formula	space group	functional	Voigt–Reuss–Hill shear modulus [GPa]	isotropic Young's modulus in the Voigt–Reuss–Hill (VRH) scheme [GPa]	C11 [GPa]	C12 [GPa]	C13 [GPa]	C33 [GPa]
In2GeTe	I-42d, #122	DFT (PBEsol)	19.09	49.70	57.90	34.22	33.04	60.15